monoclinic copper germanium sulphide
functional: HSE06+D3
volume of the unit cell: 427.7 Å³
number of formula units Z: 4

Bi₂S₆Sr₅Te₂ (P3̄m1)
functional: r²SCAN+rVV10
volume of the unit cell (Z = 1): 433.2 Å³
volume per atom: 28.88 Å³

Nb₂Ni₄O₉ (Pbcn)
functional: r²SCAN+rVV10
volume of the unit cell (Z = 4): 622.8 Å³

Ir₄PdTi₅ (P4/mmm)
functional: r²SCAN
volume of the unit cell: 150.4 Å³
number of atoms in the cell: 10